Task: estimate the WC result for the (100) face of tetragonal Sc4TiN4 in I4/m, No. 87 (slab thickness = 10.4 Å) (remark: doubtful: it includes the strain energy of another functional's geometry).
Answer: surface energy 2.1 J/m²

Task: estimate the r²SCAN result for the (112) face of monoclinic Y2CdGa3Ge in P2_1/m, No. 11.
Answer: surface energy 0.9 J/m²

Task: estimate the r²SCAN result for the (011) face of monoclinic LaVO4 in P2_1/c, No. 14.
Answer: surface energy 0.5 J/m²

Task: estimate the HSE06 result for the (100) face of tetragonal Pd2Zn5 in P4/mbm, No. 127 (slab thickness = 13.1 Å) (remark: doubtful: it includes the strain energy of another functional's geometry).
Answer: surface energy 1.2 J/m²

Q: What does r2SCAN+rVV10 give for the (01-12) face of trigonal Sr2AuCdSnBi in P3m1, No. 156?
A: The surface energy is 0.8 J/m².

Q: What does r2SCAN+D3(BJ)-ATM+SOC give for the (010) face of monoclinic AgGe2As3 in Cc, No. 9 (slab thickness = 6.1 Å) (remark: doubtful: it includes the strain energy of another functional's geometry)?
A: The surface energy is 0.7 J/m².

Q: What does r²SCAN give for the (001) face of monoclinic La3Rh2Ge4 in C2/m, No. 12?
A: The surface energy is 0.9 J/m².

Task: estimate the r2SCAN+rVV10 result for the (112) face of orthorhombic Sn2TeSe in Pmc2_1, No. 26.
Answer: surface energy 0.4 J/m²

Task: estimate the r²SCAN result for the (100) face of tetragonal TbCdSn2 in P4/mmm, No. 123.
Answer: surface energy 0.7 J/m²

Q: What does r²SCAN give for the (110) face of orthorhombic CdGeAsP in I2_12_12_1, No. 24?
A: The surface energy is 0.6 J/m².

Task: estimate the r2SCAN+D3(BJ) result for the (100) face of tetragonal Nb3Ge2 in P4/mbm, No. 127 (slab thickness = 13.6 Å).
Answer: surface energy 2.6 J/m²

Q: What does r²SCAN give for the (11-2) surface of LiLaY2TiO7 in P21?
A: The surface energy is 1.0 J/m².

Task: estimate the r²SCAN result for the (010) face of monoclinic Cs2PbZn2S4 in C2/m, No. 12 (slab thickness = 8.1 Å).
Answer: surface energy 0.3 J/m²

Task: estimate the r²SCAN result for the (21-31) face of rhombohedral BiBO3 in R-3, No. 148 (remark: perhaps lowered by a distortion).
Answer: surface energy 0.2 J/m²

Task: estimate the r2SCAN+rVV10 result for the (100) surface of C10H13O11Pr in P-1 (ending in H (out of CH2O2) over H (out of 3 H), 2 O, half a plane of O, 2 H (out of 3 H), H, CHO2 (out of CH2O2) and O).
Answer: surface energy 0.4 J/m²

Task: estimate the r²SCAN result for the (30-32) face of hexagonal Cu7Ge2 in P-62m, No. 189.
Answer: surface energy 1.0 J/m²